FeNi7 (No. 187) was studied in HSE06, where its unit cell volume equals 88.74 Å³ and its number of atoms in the cell equals 8.
beta-CoAl was studied in HSEsol, where its volume of the unit cell equals 22.78 Å³ and its number of atoms in the cell equals 2.
Within r²SCAN+rVV10, Sr4GaAs4 (No. 137) is found to have a unit-cell volume of 521.1 Å³ and a number of formula units Z of 2.
HfCuAl2 (No. 12) was studied in optPBE-vdW, where its unit cell volume equals 130.6 Å³, its number of formula units Z equals 2 and its volume per atom equals 16.33 Å³.
Within r2SCAN, Ba3Sr3Be2O8 (No. 174) is found to have a unit cell volume of 267.7 Å³, a number of atoms in the cell of 16 and a volume per atom of 16.73 Å³.
natalyite (NaVSi2O6) was studied in r²SCAN+U, where its unit-cell volume equals 427.6 Å³ and its number of atoms in the cell equals 40.
CdBi2PbO6 (R3) was studied in r2SCAN, where its unit cell volume (hexagonal axes) equals 458.2 Å³, its number of atoms in the cell equals 30 and its volume per atom equals 15.27 Å³.
Within MACE-MPA-0 (machine-learned potential), NbTa2TiO8 (No. 2) is found to have a unit cell volume (Z = 1) of 141.8 Å³.